| compound | space group | theory | remark | result |
|---|---|---|---|---|
| orthorhombic CFN | Imm2 | r2SCAN+D3(BJ) | doubtful | unit cell volume 95.69 Å³; number of atoms in the cell 6 |
| triclinic Hf4ZrTiS2Se10 | P1 | MACE-MPA-0+D3(BJ) (machine-learned potential) | - | unit-cell volume 414.7 Å³; number of formula units Z 1 |
| cubic zirconium indium nitride (Zr3In2N) | P4132 | r2SCAN | - | volume of the unit cell (Z = 4) 438.5 Å³ |
| cubic lanthanum gallium fluoride (LaGaF6) | Fm-3m | SevenNet-l3i5 (machine-learned potential) | - | conventional cell volume 614.6 Å³; number of atoms in the cell 32 |
| 2H-SiC | - | LDA | - | conventional cell volume (4 atoms) 40.33 Å³ |
| KNaTeCl6 | P312 | r2SCAN | - | unit cell volume 281.5 Å³; number of atoms in the cell 9; volume per atom 31.27 Å³ |
| CaFeNiSi2 | I-4m2 | WC | - | unit cell volume 147.9 Å³; number of formula units Z 2; volume per atom 14.79 Å³ |
| Y6AsN2S2 | C2/m | r2SCAN+D3(BJ) | - | cell volume V 443.3 Å³; number of atoms in the cell 22 |
| HfScAl | P63/mmc | TPSS | - | volume of the unit cell 120.8 Å³; number of atoms in the cell 6 |
| tetragonal intermetallic Zr6CuAu2 | I4/mmm | r2SCAN | - | unit-cell volume 369.5 Å³; number of formula units Z 2 |
| monoclinic strontium mercury indium antimonide (SrHg2InSb) | C2/m | PBEsol | - | unit-cell volume (Z = 4) 542.3 Å³; volume per atom 27.12 Å³ |
| orthorhombic intermetallic RbNa2Bi | Pmmn | PBEsol | - | unit-cell volume 300.3 Å³; number of formula units Z 2; volume per atom 37.53 Å³ |